{"formula": "cubic SrTiO3", "sg": "Pm-3m", "xc": "PW91", "unit cell volume [Å³]": 60.89, "number of atoms in the cell": 5}
{"formula": "Fe4CoPdNi2", "sg": "I4/mmm", "xc": "PET-OMat-S (machine-learned potential)", "unit cell volume [Å³]": 190.2, "number of atoms in the cell": 16}
{"formula": "NbPuC2", "sg": "I41/amd", "xc": "r2SCAN", "unit cell volume [Å³]": 212.8, "number of formula units Z": 4, "volume per atom [Å³]": 13.30}
{"formula": "GeSi7", "sg": "R3", "xc": "PBEsol", "unit cell volume (hexagonal axes) [Å³]": 438.6, "number of atoms in the cell": 24}